Formula	Space group	Method	Remark	Result
triclinic Ag5TeSe4	P-1, #2	DFT (r2SCAN)	-	cell volume V 237.1 Å³; number of formula units Z 1
monoclinic Li3Fe2O5	C2/m, #12	DFT (r2SCAN)	-	cell volume V (Z = 2) 169.6 Å³
orthorhombic zirconium monoarsenide (ZrAs)	Cmcm, #63	DFT (PBE)	-	cell volume V (8 atoms) 157.6 Å³
tetragonal HfVMoN	P4/nmm, #129	DFT (r2SCAN)	-	cell volume V 106.8 Å³; number of formula units Z 2; volume per atom 13.35 Å³
monoclinic Sn4As2Se	C2/m, #12	r2SCAN+rVV10	-	cell volume V 1076 Å³; number of atoms in the cell 42; volume per atom 25.61 Å³
monoclinic Rb2SrCd2S4	C2/m, #12	DFT (PBEsol)	-	cell volume V 501.7 Å³; number of atoms in the cell 18
tetragonal AuGaS2	I-42d, #122	hybrid DFT (HSE06)	doubtful: two programs disagree under PBEsol	cell volume V 339.7 Å³; number of atoms in the cell 16
tetragonal Zr3Ta3In2	I4mm, #107	SOGGA	-	cell volume V 317.9 Å³; number of atoms in the cell 16
PrFeSi	P4/nmm	DFT (PBEsol)	-	cell volume V (Z = 2) 104.8 Å³
HZO (HfZrO4)	P-4m2, #115	DFT (PBE)	-	cell volume V 68.63 Å³; number of atoms in the cell 6
orthorhombic tantalum(V) nitride (Ta3N5)	Cmcm, #63	PBE0	-	cell volume V (32 atoms) 407.0 Å³
1T-hafnium diselenide	-	DFT (LDA)	-	cell volume V (Z = 1) 69.15 Å³; volume per atom 23.05 Å³
monoclinic CsPuH2F6	C2/c, #15	DFT (r2SCAN)	-	cell volume V (40 atoms) 629.6 Å³; volume per atom 15.74 Å³
CuAsTe	P-3m1	r2SCAN+SOC	-	cell volume V (Z = 2) 150.0 Å³
livingstonite (HgSb4S8)	-	OFR2	-	cell volume V 2491 Å³; number of atoms in the cell 104
trigonal Cd6S3TeSe2	P31m, #157	DFT (PBE)	-	cell volume V (12 atoms) 345.8 Å³
Ca3RuCu2	P-1	DFT (r2SCAN)	-	cell volume V (12 atoms) 283.4 Å³
cubic GaNbF6	Fm-3m, #225	DFT (r2SCAN)	-	cell volume V (32 atoms) 729.4 Å³
tetragonal Rh5Au	P4/mmm, #123	DFT (r2SCAN)	-	cell volume V (6 atoms) 86.13 Å³
orthorhombic V5CuC2	Immm, #71	DFT (r2SCAN)	-	cell volume V (Z = 2) 177.7 Å³; volume per atom 11.11 Å³
orthorhombic CoBiTe	Pmn21, #31	r2SCAN+rVV10	-	cell volume V (6 atoms) 131.7 Å³
orthorhombic In4AsSb3	Amm2, #38	PBE+D3(BJ)	-	cell volume V 539.9 Å³; number of formula units Z 2
Hf2N2O	Cmc21	DFT (r2SCAN)	-	cell volume V 401.2 Å³; number of formula units Z 4; volume per atom 20.06 Å³
columbite calcium metaniobate	-	AM05	-	cell volume V (Z = 4) 453.2 Å³; volume per atom 12.59 Å³